Simulation summary

- CdBe3Se4 (I-42m), carriers: holes: a thermal average over PBEsol's bands (fitted to HSE06's, with spin-orbit coupling) holes' conductivity mass on HSE06's bands 0.552 mₑ